First-principles data

Calculations on CdMn2UO6 (P-1) with r²SCAN+U yield a highest magnetic moment on any atom of 4.12 μ_B, a magnetisation μ0M of 0.00 T and an energy by which FM order is favored over the best competing order of -3 meV per magnetic atom. Calculations on orthorhombic Pd8Au2P (palladium gold phosphide) (Immm, orthorhombic) with r²SCAN yield an E_form of -0.21 eV/atom.